Calculated properties

Compound, Space group, Method, Result
In8Rb3, I4/mmm, r2SCAN+rVV10, volume of the unit cell (22 atoms) 726.2 Å³
Al2InP3, P3m1, PBEsol, volume of the unit cell (Z = 2) 264.2 Å³; volume per atom 22.02 Å³